Computed values

monoclinic HfO2, strontium substitutional on hafnium (SrHf) by hybrid DFT (HSE06) (remark: the host may rearrange around Sr_Hf(0)) → metastable (0/1-) thermodynamic transition level above the valence band edge 1.33 eV, metastable (0/1-) thermodynamic transition level below the conduction band edge 4.36 eV